compound & symmetry & case & method & remark & result \\
\hline
Pd$_2$Ti & I4/mmm & under uniaxial strain of +3% in the [100] direction & EAM (force field) & - & softest optical mode frequency at q = 0 (negative if unstable) 152.6 1/cm \\
Y$_{2}$MnSe$_{4}$ & Fd$\bar{3}$m, cubic & - & r2SCAN+rVV10 and PBEsol+U & - & band center of the strongest IR absorption 156 1/cm; IR intensity of the most intense mode 1188 km/mol; sum of IR intensities 2148 km/mol; maximum polar-mode LO frequency ω$_{LO}$ 249 1/cm \\
tetragonal MoMgSr$_2$O$_6$ & - & - & r²SCAN & - & average phonon frequency of the Sr atoms 124 1/cm; average phonon frequency of the Mg atoms 347 1/cm; average phonon frequency of the Mo atoms 274 1/cm; average phonon frequency of the O atoms 411 1/cm \\
BiBa$_4$Se$_2$ & I4$_1$/amd & - & r2SCAN+rVV10 & - & DOS at E$_F$ with SOC 0.42 per eV per atom \\
Ir$_3$Ba$_4$O$_{10}$ & Cmce & - & HSE06 & - & calculated bandgap 0.7 eV \\
WTa$_3$ & P2/m & - & r²SCAN & - & single-crystal elastic constant C11 311 GPa; single-crystal elastic constant C12 180 GPa; single-crystal elastic constant C13 180 GPa; single-crystal elastic constant C22 321 GPa; single-crystal elastic constant C23 188 GPa; single-crystal elastic constant C33 321 GPa \\
Mo$_2$WMgN$_6$ & R3m & - & r2SCANh & - & magnetic moment per atom 0.0 Bohr magnetons per atom \\
In$_4$Ag$_3$Ba & P4/mmm & - & LDA & - & electronic density of states near the Fermi level (within about 0.4 eV) 0.450 states/eV per atom \\
RhBiSe & P2$_1$3 & Se-site vacancy (VSe) & r2SCAN with HSE06 band edges & further charges may be stable & ZPL (e⁻ capture at q = +2) 0.47 eV; relaxation energy for electron capture in charge state +2 0.05 eV; E$_{em}$ (radiative e⁻ capture, initial charge +2) 0.41 eV; spectral width of the emission at T = 300 K (e⁻ capture, initial q = +2) 0.12 eV \\
NpSi$_2$ & I4$_1$/amd & - & r²SCAN & - & unscreened intraband plasma energy 2.92 eV; first (lowest) plasmon energy 16.26 eV; plasmonic quality factor −ε$_1$/ε$_2$ at 633 nm 0.11; fraction of incident sunlight absorbed by an opaque specimen 41 %; T$_{vis}$ of a 10 nm film 24 %; average interband dielectric loss factor ε″ over the 800–2500 nm band 46 \\
C$_{14}$H$_{10}$B$_2$Cl$_4$O$_4$ & P-1 & - & rVV10 & - & softest optical mode frequency at q = 0 (negative if unstable) 56.77 1/cm \\
Al$_4$AuNi$_5$ & P4/mmm & - & r²SCAN & - & heat of formation -0.5 eV atom⁻¹ \\